DFT results

Q: What does r2SCAN shifted to the HSE06 gap + SOC give for rhombohedral ScI3 in R-3?
A: The refractive index at long wavelengths is 2.24, the electronic permittivity is 5.03, the refractive index at 589 nm is 2.42, the birefringence at long wavelengths is 0.061, the birefringence at 589 nm is 0.094 and the Abbe number is 7.8.

Task: estimate the HSE12s result for an isolated sheet of monoclinic HfZrTiS6 in Cm (2 monolayers).
Answer: surface ionization energy 6.87 eV

Q: What does DFT-r2SCAN give for ErPdIn in P-62m?
A: The states at the Fermi level is 0.71 per eV per atom.

Q: What does DFT-PBEsol give for NiO in Fm-3m (spins alternating (111) planes)?
A: The density is 7.095 g/cm³ and the mean distance to the nearest neighbour is 2.060 Å.
As measured, NiO (halite, Fm-3m) has a density of 6.85 g/cm³ (calculated from molar volume).